[r2SCAN] Mg₃SiO₄F₂ [Pnma, #62]: mh* (∥ a) = 2.4 m_0, b-axis hole effective mass = 3.6 m_0, mh* along c = 14 m_0
[r2SCAN] RbSeF₅ [Pnma, #62]: b-axis hole effective mass = 14 m_0, mh* along c = 19 m_0, mh* (∥ a) = 23 m_0
[r2SCAN] PZO [P2₁/c, #14]: hole effective mass at 19° from the normal to the bc plane = 2.1 m_0, hole mass 19° off the c-axis = 3.1 m_0, b-axis hole effective mass = 6.1 m_0
[r2SCAN] GaAgCa₂F₈ [Cmmm, #65]: mh* (∥ a) = 1.8 m_0, mh* along c = 5.7 m_0
[r²SCAN+U] TiAmSrO₄ [I4mm, #107]: basal-plane hole effective mass = 25 m_0
[r²SCAN+rVV10] C₃₂H₂₈N₆NiO₄ [P-1, #2]: hole effective mass at 17° from the normal to the bc plane = 33 m_0
[r²SCAN+U] NbW₃P₆O₂₄ [P1, #1]: effective mass of holes at 17° to the b-axis = 19 m_0, hole effective mass at 18° from the c* axis = 27 m_0
[r2SCAN] SrPd2S3 [P41212]: basal-plane hole effective mass = 1.6 m_0, mh* along c = 1.2 m_0